Calculated properties

HfCaF6 (space group P3)
functional: r2SCAN
total magnetic moment per formula unit: 0.00 μ_B

NbBr4 (space group C2/m)
functional: HSE06+D3
magnetic moment: 0.00 μB per formula unit

Sr8Ga2O (space group C2/m)
functional: r2SCAN+rVV10
magnetic moment per formula unit: 0.14 μB

DyIrSi3 (space group I4mm)
functional: PBEsol+SOC
remark: other calculations of this phase find no net moment
magnetic moment per formula unit: 4.52 μB

IrY3Ge2 (space group Pnma)
functional: r2SCAN
total spin moment: 0.38 μB per formula unit

hollandite-type Mn4AgO8
functional: r2SCAN+U
net moment: 13.0 μB/formula unit

C4H12Cl2CuN20 (space group P4nc)
functional: PBEsol+SOC
total spin moment: 1.00 μB per formula unit

URb2As2Se6 (space group C2/m)
functional: r2SCAN+rVV10
net magnetic moment: 0.00 μB/formula unit